Calculated properties

compound, symmetry, method, result
TiO2, P3121, PET-OMat-S (machine-learned potential), volume of the unit cell (Z = 3) 182.1 Å³
CuCrSnS4, Imma, DFT (r2SCAN), volume of the unit cell 528.6 Å³; number of atoms in the cell 28; volume per atom 18.88 Å³
Rb2LuGaBr3Cl3, No. 1, hybrid DFT (HSE06), volume of the unit cell 348.7 Å³; number of atoms in the cell 10
Pb5Se2Te3, No. 166, PET-MAD-S 1.6 (machine-learned potential), "volume of the unit cell (hexagonal axes, 30 atoms) 986.2 Å³"
Zr2S2SeTe, No. 8, rev-vdW-DF2, volume of the unit cell 604.4 Å³; number of formula units Z 4; volume per atom 25.19 Å³
Sr2Mg16In, No. 160, DFT (r2SCAN), volume of the unit cell (hexagonal axes) 1457 Å³; number of atoms in the cell 57
Ba2GeO3, No. 62, DFT (r2SCAN), volume of the unit cell (Z = 4) 464.6 Å³; volume per atom 19.36 Å³
PdP4S3, No. 217, r²SCAN+rVV10, volume of the unit cell 2029 Å³; number of atoms in the cell 64
Ca2PrMg4Ge4, No. 71, DFT (r2SCAN), volume of the unit cell (Z = 2) 495.2 Å³
Ba2La2CdO6, I4/mmm, DFT (PBEsol), volume of the unit cell (Z = 2) 402.4 Å³
In2Ga2PSb3, Amm2, r²SCAN+D3(BJ), volume of the unit cell (16 atoms) 465.9 Å³
BaLaZn2Si2, No. 164, DFT (r2SCAN), volume of the unit cell 147.8 Å³; number of formula units Z 1
GeZrO4, No. 115, DFT (PBE), volume of the unit cell (Z = 1) 66.16 Å³; volume per atom 11.03 Å³
Sc3CdGa2, P4/mmm, hybrid DFT (HSE06), volume of the unit cell (Z = 1) 118.7 Å³
Sc2AlN3, No. 139, DFT (PBE), volume of the unit cell 127.6 Å³; number of atoms in the cell 12
In4NP2As, No. 25, PET-OMAD-S (machine-learned potential), volume of the unit cell 185.0 Å³; number of atoms in the cell 8